First-principles data

Gd3GaN (space group Pm-3m)
functional: r²SCAN
σ_abs/V for a small spherical nanoparticle in water at λ = 400–700 nm: 16 μm²/μm³
σ_abs/V for a small spherical nanoparticle in water at λ = 700–1350 nm: 4.1 μm²/μm³